Compound, Space group, Case, Functional, HSE06 band gap before the G0W0 quasiparticle correction [eV]
FeMo₃O₆, "R3, no. 146", start: HSE06, DFT (HSE06), 1.69